DFT results

| Crystal | Symmetry | Method | Result |
|---|---|---|---|
| PbCaZrSnO6 | F-43m | PBEsol | unit cell volume (40 atoms) 544.7 Å³; volume per atom 13.62 Å³ |
| alpha-aluminum(III) oxide | - | LDA | cell volume V (hexagonal axes, Z = 6) 249.2 Å³; volume per atom 8.305 Å³ |
| La2MgO2Se2 | P-4m2 | HSE06 | unit cell volume (Z = 1) 152.5 Å³; volume per atom 21.78 Å³ |
| ZrMn2Co2P2 | Pnnm | r2SCAN | unit cell volume 179.6 Å³; number of atoms in the cell 14 |